Mo6GaSi (Pm-3) was studied in r2SCAN meta-GGA, where its unit-cell volume equals 118.5 Å³ and its number of atoms in the cell equals 8. Within DFT (PBE), Sn2GeSiTe8 (Pmmm) is found to have a unit-cell volume of 401.7 Å³ and a number of atoms in the cell of 12. Mn5B6 (Cmmm) was studied in revTPSS, where its unit-cell volume (Z = 2) equals 174.2 Å³. Sn2SiGe2 (C2/m) was studied in PET-OMAD-S (machine-learned potential), where its unit-cell volume equals 216.4 Å³ and its number of formula units Z equals 2. Within r2SCAN meta-GGA, Cu2TaRb5P4 (Pc) is found to have a unit-cell volume (24 atoms) of 766.1 Å³. Within optB88-vdW, Cu4IrTa (F-43m) is found to have a unit-cell volume (24 atoms) of 308.2 Å³. HgLi2I4 (P-42m) was studied in PET-OMAD-S (machine-learned potential), where its unit-cell volume (Z = 1) equals 246.0 Å³. GePb3C3Sn (Pmm2) was studied in DFT (PBEsol), where its unit-cell volume (Z = 1) equals 163.0 Å³. NiCo3Hf3 (R-3) was studied in DFT (PBE), where its unit-cell volume (hexagonal axes) equals 622.9 Å³ and its number of atoms in the cell equals 42. In2AgSe3I (P1) was studied in DFT (PBEsol), where its unit-cell volume equals 210.6 Å³, its number of formula units Z equals 1 and its volume per atom equals 30.09 Å³. Within r2SCAN meta-GGA, In5As2Sb3 (I-4m2) is found to have a unit-cell volume of 648.8 Å³, a number of formula units Z of 2 and a volume per atom of 32.44 Å³. Within PET-OMAD-S (machine-learned potential), GaRhHf (P-62m) is found to have a unit-cell volume (9 atoms) of 146.5 Å³. RbInPH (P63mc) was studied in mBEEF, where its unit-cell volume equals 204.6 Å³, its number of atoms in the cell equals 8 and its volume per atom equals 25.57 Å³. Within DFT (PBEsol), SiO2 (silicon dioxide) (I4_1/amd) is found to have a unit-cell volume (12 atoms) of 105.1 Å³. Within r2SCAN meta-GGA, Y2Au5Al8Si2 (Cmmm) is found to have a unit-cell volume (Z = 2) of 635.8 Å³. Within PET-MAD-S 1.6+D3(BJ) (machine-learned potential), ordered ZrSi0.5Ge0.5O4 (Pmmm) is found to have a unit-cell volume of 129.8 Å³ and a number of atoms in the cell of 12. CaSnSe2 (R-3m) was studied in r2SCAN+rVV10, where its unit-cell volume (hexagonal axes) equals 321.5 Å³ and its number of atoms in the cell equals 12. NiZr2La (P4/mmm) was studied in BEEF-vdW, where its unit-cell volume equals 89.47 Å³ and its number of atoms in the cell equals 4. Within r2SCAN+rVV10, TaCsSeF4 (P4) is found to have a unit-cell volume of 153.0 Å³ and a number of atoms in the cell of 7. Co4GeSi3 (R3) was studied in rev-vdW-DF2, where its unit-cell volume (hexagonal axes) equals 268.8 Å³ and its number of formula units Z equals 3. Within DFT (PBEsol), NiTaGe (P-62m) is found to have a unit-cell volume (Z = 3) of 125.6 Å³. In3Au2Sb (P-4m2) was studied in r2SCAN+SOC, where its unit-cell volume equals 145.7 Å³ and its number of formula units Z equals 1. TiW2Pt (Ama2) was studied in r2SCAN meta-GGA, where its unit-cell volume (16 atoms) equals 250.6 Å³. Within r2SCAN meta-GGA, RbLuO4 (I-42d) is found to have a unit-cell volume (Z = 4) of 374.4 Å³ and a volume per atom of 15.60 Å³.